1. Ce2I3Cl2 (space group C2/m): r2SCAN+U formation energy -2.06 eV/atom
2. Rb (space group Fm-3m): r2SCAN meta-GGA formation energy 0.00 eV/atom
3. monoclinic NpO(SO4) (space group #15): r2SCAN+U formation energy -2.43 eV/atom
4. rhombohedral Mg4Se3S (space group #160): r2SCAN+rVV10 formation energy -1.51 eV/atom